C6HBr2N3O6 in C2 | r2SCAN+rVV10 | calculated Eg^dir 2.733 eV
La2IrAu intermetallic in P2_1/m, 193Ir nuclear gamma resonance (NGR) spectrum | r2SCAN | iridium isomer shift referenced to metallic iridium 2.61 mm/s